TiAg3 [P63/mmc] by PBEsol => conventional cell volume (Z = 2) 133.2 Å³
Ba2Ni3Ga [Pmm2, no. 25] by BEEF-vdW => conventional cell volume (6 atoms) 146.3 Å³
Li8ZrO6 [R-3, no. 148] by PBEsol => conventional cell volume (hexagonal axes, 45 atoms) 396.9 Å³
ZnGa2SiN4 [I-42m, no. 121] by r²SCAN => conventional cell volume (Z = 2) 172.5 Å³
LaPd2PtAuAg [Cm, no. 8] by r²SCAN => conventional cell volume 227.1 Å³, number of atoms in the cell 12
Sr2VO4F [P-1, no. 2] by r²SCAN => conventional cell volume 245.6 Å³, number of atoms in the cell 16, volume per atom 15.35 Å³
W9FeAl [Cmmm, no. 65] by r²SCAN => conventional cell volume (Z = 4) 679.8 Å³
C5Br8F4N2O [C2/c, no. 15] by LDA => conventional cell volume 1468 Å³, number of formula units Z 4, volume per atom 18.35 Å³
NaScSe2 [P63/mmc, no. 194] by r²SCAN => conventional cell volume 186.2 Å³, number of formula units Z 2
InGa3PAs3 [P1] by HSE06 => conventional cell volume (8 atoms) 188.7 Å³, volume per atom 23.59 Å³
Cs2Y2S3Te [P3m1, no. 156] by SCAN => conventional cell volume 249.8 Å³, number of atoms in the cell 8, volume per atom 31.22 Å³
MnV2O4 [Fd-3m] by r²SCAN+rVV10 (remark: not the ground state) => conventional cell volume 607.0 Å³, number of atoms in the cell 56, volume per atom 10.84 Å³
V4ZnSi3 [I4/mcm, no. 140] by r²SCAN => conventional cell volume (32 atoms) 419.2 Å³
Mg5S4Te [R3m, no. 160] by HSE06 => conventional cell volume (hexagonal axes) 739.1 Å³, number of formula units Z 3, volume per atom 24.64 Å³
Sr2Rh3PtGe4 [P-4m2, no. 115] by r²SCAN => conventional cell volume 189.0 Å³, number of atoms in the cell 10
Ba2PbSnO6 [P4/mmm] by SevenNet-l3i5 (machine-learned potential) => conventional cell volume 156.5 Å³, number of atoms in the cell 10